1. SrGeO$_3$ (space group #2): r2SCAN meta-GGA electronic permittivity by r2SCAN 3.01
2. ScSbS3 (space group P21/m): r2SCAN meta-GGA electronic permittivity by r2SCAN 8.15